Simulation summary

Q: What does r2SCAN meta-GGA give for Ga4AuPd3Sr2 [P-4m2]?
A: The plasma frequency is 4.81 eV, the rms Fermi velocity is 6.15 ×10⁵ m/s, the resistivity times mean free path is 13.7 ×10⁻¹⁶ Ω m², the lowest plasma frequency is 3.79 eV, the highest plasma frequency is 5.24 eV and the resistivity times mean free path along best axis is 11.2 ×10⁻¹⁶ Ω m².

Q: What does r2SCAN meta-GGA give for Rb2NaAl2P3O12 [P21/c]?
A: The hole mass (along a) is 2.3 m_e.

Task: estimate the r2SCAN meta-GGA result for Sc2O2(SeO3) [P21/c] (at 600 K).
Answer: lattice thermal conductivity 2.2 W/(m K), isotopically pure lattice thermal conductivity 2.2 W/(m K), lattice thermal conductivity in 100 nm grains 1.9 W/(m K), lattice thermal diffusivity 0.76 mm²/s, isochoric heat capacity 2.84 MJ/(m³ K) and heat capacity weighted anharmonic linewidth percent of frequency 4.3

Task: estimate the r2SCAN meta-GGA result for Al4GaAg3Sr2 [P-4m2].
Answer: volume 21.8 Å³ per atom

Q: What does DFT (PBEsol) give for BaCaGeBi [Pmmm]?
A: The bulk modulus is 37 GPa.

Q: What does HSE06 hybrid DFT give for Ca4AsBr5 [C2/m]?
A: The computed least direct gap is 2.69 eV and the computed band gap with spin-orbit coupling is 2.65 eV.

Task: estimate the HSE06 with spin-orbit coupling where it matters, at 300 K result for tetragonal zirconium oxide sulfide.
Answer: density-of-states mass of the holes in HSE06 0.61 mₑ

Q: What does r2SCAN meta-GGA give for FrHF2 [I4/mcm]?
A: The field gradient Vzz (F) is 10.1 ×10²¹ V/m² and the field gradient's asymmetry (F) is 0.05.